{"formula": "gadolinium copper oxide (GdCuO2)", "sg": "R-3m", "xc": "a test of r²SCAN+U's magnetic order (no splitting calculated)", "remark": "not an altermagnet", "mean altermagnetic splitting in HSE06 [eV]": 0.000}